Calculated properties

LiUF6 in R-3 by r2SCAN+rVV10 → conventional cell volume (hexagonal axes) 318.0 Å³, number of formula units Z 3, volume per atom 13.25 Å³
AuBiOSe in P4/nmm by LDA → volume of the unit cell (8 atoms) 144.8 Å³, volume per atom 18.10 Å³